compound  symmetry  case  functional  remark  result
magnesium pyrosulfate (MgS$_2$O$_7$)  P-1, triclinic  Mg-site Li, site 1a at 0 0 0, in the growth that favours it most  r²SCAN with HSE06 band edges  further charges may be stable  formation energy with the Fermi level at midgap -0.99 eV
Ni7Pd5  C2/m  -  DFT (r2SCAN)  -  N_3d(E$_F$) of Ni in states/(eV·Ni atom) 1.02; N_4d(E$_F$) of Pd in states/(eV·Pd atom) 0.53
La$_2$AgGaS$_5$  Cmc2$_1$, orthorhombic  electrons in the conduction band  r²SCAN with spin–orbit coupling  -  Seebeck coefficient at 900 K and a carrier concentration of 1e+18 cm⁻³ -638 μV/K; Seebeck coefficient at 900 K and a carrier concentration of 1e+19 cm⁻³ -440 μV/K; Seebeck coefficient at 900 K and a carrier concentration of 1e+20 cm⁻³ -243 μV/K; Seebeck coefficient at 900 K and a carrier concentration of 1e+21 cm⁻³ -75 μV/K
C$_{15}$H$_{14}$BrNO$_3$  P-1, triclinic  -  r²SCAN+rVV10  -  magnitude of e²qQ/h at the Br site 560 MHz; highest ν$_{NQR}$(Br) 280 MHz